Pu2Pt2In (P4/mbm) by DFT-LDA (remark: not the ground state) → net magnetic moment 10.01 μB/formula unit
ThScSb (I4/mmm) by r2SCAN+rVV10 → magnetic moment 0.00 μB per formula unit
ScGa (Pm-3m) by DFT (r2SCAN) → magnetic moment 0.00 μB/formula unit
PrPa2O6 (Immm) by DFT (r2SCAN) (remark: 4f moments left out) → net magnetic moment 1.00 μB/formula unit
hexagonal Pt2Si by DFT (r2SCAN) → total magnetic moment per formula unit 0.00 μB
ZnSn2O3 (Cmc21) by hybrid DFT (HSE06) → total magnetic moment 0.00 μB/formula unit
Th6Pd5Ag3 (R3) by DFT (r2SCAN) → net moment 0.00 μB/formula unit
Cd2Nb2O7 (Fd-3m) by DFT (r2SCAN) → total magnetic moment 0.00 μB per formula unit
FeVO3 (P63/mmc) by DFT (r2SCAN) → net magnetic moment 3.28 μB per formula unit
MnGaAl (Amm2) by hybrid DFT (HSE06) (remark: other calculations of this phase find no net moment) → magnetic moment 3.35 μB per formula unit
Cu2ZnSiTe4 (I-4) by r2SCANh → total spin moment per formula unit 0.00 μB
Rb2K2RhO4 (C2/m) by DFT (r2SCAN) → net moment 0.00 μB/formula unit
Fe5Pt4Ni (Pmmm) by HSEsol → magnetic moment 18.55 μB per formula unit
Fe2Ga2S5 (P63/mmc) by rVV10 (remark: not the ground state) → magnetic moment 6.55 μB per formula unit
MnCu4In (P63mc) by DFT (r2SCAN) → net magnetic moment 4.27 μB/formula unit
Mg2CoH7 (Fm-3m) by DFT (PBE) → total magnetic moment 0.00 μB/formula unit
Y2W2O7 (C2) by r2SCAN+U (remark: the magnetic order is undecided) → total magnetic moment 0.00 μB per formula unit
CsBiO2 (C2/c) by DFT (r2SCAN) → net moment per formula unit 0.00 μB
CsLu3O5 (Pnma) by r2SCANh → magnetic moment per formula unit 0.00 μB
V3Ni5B2 (P4/mbm) by DFT (PBE) (remark: another spin order may be lower) → net moment per formula unit 3.61 μB
CsFeO2 (Cc) by PBE+U → net magnetic moment 0.00 μB per formula unit
Ti7Mn8In (Pm-3m) by DFT (r2SCAN) → magnetic moment 12.86 μB/formula unit
Cr2O2(PO4)(P2O7) (P21/c) by r2SCAN+U → total spin moment 1.00 μB per formula unit
CsPtS2 (Cmcm) by r2SCAN+rVV10 → magnetic moment per formula unit 0.00 μB